Calculated properties

crystal, space group, system, theory, remark, result
rhombohedral double perovskite La₂MnNiO₆, -, at 300 K, r²SCAN+U, -, cubic forces at classical thermal displacements percent of harmonic 14; four phonon percent of heat carrying phonons scattering 18; tunnelling percent of conductivity 15
Zn2SiS4, I-42m, -, DFT (r2SCAN), -, electron Frohlich coupling 0.825; electron polaron binding 33 meV; electron polaron mass 0.40 m_e; hole Frohlich coupling 1.23; hole polaron binding 49 meV; hole polaron mass 0.99 m_e
tetragonal CHN, I4mm, at 1 GPa, HSE06+BSE, -, binding energy of the lowest direct exciton 4.112 eV; energy of the lowest bright exciton 5.326 eV; refractive index at 589 nm with excitons 1.662
Sr-Mg-Sc compound SrMg₄Sc, F-43m, -, PET-OMat-S (machine-learned potential), without LO-TO splitting, top optical phonon 306 cm⁻¹
SrLaPt2Ge4, Amm2, -, DFT (r2SCAN), -, states at Fermi level with spin-orbit coupling 0.38 per eV per atom
La-Cu-Pb compound LaCuPb, P6₃mc, +1.5% biaxial strain in the (10-10) plane, DFT (PBEsol), -, "density of states within about 0.2 eV of the Fermi level 0.208 states/eV per atom; energy relative to the unstrained cell 3.873 meV/atom; mean in-plane stress, positive in tension 1.638 GPa"
scandium rhodium silicide (ScRhSi), Pnma, -, DFT (r2SCAN), -, "rms displacement at 298 K (Si, a) 0.070 Å; rms displacement at 298 K (Si, b) 0.065 Å; rms displacement at 298 K (Si, c) 0.078 Å"
Pt-Ag-Au compound Pt₂Ag₄Au₅, C2/m, -, DFT (r2SCAN), -, resistivity times mean free path along worst axis 14.9 ×10⁻¹⁶ Ω m²
Ga₆NSb₅, P3m1, -, PET-OMat-S (machine-learned potential), -, energy of formation 0.04 eV per atom
C₂H₇CmO₈S, P-1, -, r²SCAN+rVV10, -, energy of formation -1.43 eV per atom
BaF₂₂Sb₂Xe₅, Fmmm, -, DFT (r2SCAN), -, highest mode slope 3.2 cm-1/GPa; highest mode Gruneisen parameter 0.09; least Gruneisen parameter of modes from 50 cm-1 -0.03; bulk modulus 17 GPa
AsF₅N₂, Immm, -, rVV10, -, mean electron mass 1.44 electron masses